DFT results

[HSE06+D3] CuAgC4N6 (Amm2), 2 + 2 superlattice: average nearest-neighbor distance around Ag (CN = 2) = 2.036 Å